First-principles data

PBEsol run on ZrW₆ [Fmmm, no. 69] finished: unit-cell volume = 456.7 Å³, number of atoms in the cell = 28
PBEsol run on PbSbSe₂I [C2/m, no. 12] finished: unit-cell volume (20 atoms) = 629.8 Å³
r²SCAN+rVV10 run on Sc₂SnSe₄ [C2/m, no. 12] finished: unit-cell volume (Z = 2) = 365.5 Å³
r2SCAN run on LiCdBO₃ [P-1, no. 2] finished: unit-cell volume = 131.4 Å³, number of atoms in the cell = 12
r2SCAN run on Nb₄AlC₃ MAX phase finished: unit-cell volume = 207.3 Å³, number of atoms in the cell = 16
PBEsol run on Fe₅Co₃Pt₂ [P4/mmm, no. 123] finished: unit-cell volume = 119.9 Å³, number of atoms in the cell = 10, volume per atom = 11.99 Å³
PBEsol run on ordered K₀.₅Li₀.₅BiO₃ [R32, no. 155] finished: unit-cell volume (hexagonal axes) = 407.8 Å³, number of atoms in the cell = 30
LDA run on AlB₂N₃ [Cm, no. 8] finished: unit-cell volume (Z = 2) = 101.1 Å³
PBEsol run on MnSTe [Pca2₁, no. 29] finished: unit-cell volume (Z = 4) = 204.1 Å³
LDA run on LaSi [Cmcm, no. 63] finished: unit-cell volume (Z = 8) = 386.6 Å³
r2SCAN run on Ti₂Ni₃Cu₃ [Pmm2, no. 25] finished: unit-cell volume = 96.00 Å³, number of atoms in the cell = 8
OFR2 run on Cs₂TeSOF₄ [Cm, no. 8] finished: unit-cell volume = 391.4 Å³, number of atoms in the cell = 18, volume per atom = 21.74 Å³
PET-OMat-S (machine-learned potential) run on CoNiCu₄ [P2/m, no. 10] finished: unit-cell volume (6 atoms) = 68.48 Å³
OFR2 run on TiWRu₃Al₃ [Pmm2, no. 25] finished: unit-cell volume (Z = 1) = 114.5 Å³
PBE run on KPrTe4 [P4/nbm] finished: unit-cell volume = 438.7 Å³, number of atoms in the cell = 12, volume per atom = 36.56 Å³
rigid-ion Morse (force field) run on BaCaSn2O6 [P4/mmm] finished: unit-cell volume = 134.8 Å³, number of atoms in the cell = 10
rev-vdW-DF2 run on NbSbBr [P-6m2, no. 187] finished: unit-cell volume (6 atoms) = 141.2 Å³, volume per atom = 23.53 Å³
SevenNet-0 (machine-learned potential) run on Ti₃Co₈Al [Pmmm, no. 47] finished: unit-cell volume (12 atoms) = 142.3 Å³
PBE+U run on Na₂Mn₄Zn₂O₇ [P4₂/mnm, no. 136] finished: unit-cell volume = 414.9 Å³, number of atoms in the cell = 30, volume per atom = 13.83 Å³
r²SCAN+rVV10 run on Cs2La3YCl14 [P21/m] finished: unit-cell volume (40 atoms) = 1218 Å³
SevenNet-0 (machine-learned potential) run on ordered Mg₀.₂₅Zn₀.₇₅O [Amm2, no. 38] finished: unit-cell volume = 206.9 Å³, number of atoms in the cell = 16
HSE06 run on Ag₂AuTlTiSe₄ [P-42m, no. 111] finished: unit-cell volume (9 atoms) = 260.6 Å³
PET-OMat-S (machine-learned potential) run on PVO₄ [Cmmm, no. 65] finished: unit-cell volume (12 atoms) = 110.0 Å³
LDA run on WMoCr₂C₂ [Pm, no. 6] finished: unit-cell volume = 64.80 Å³, number of formula units Z = 1, volume per atom = 10.80 Å³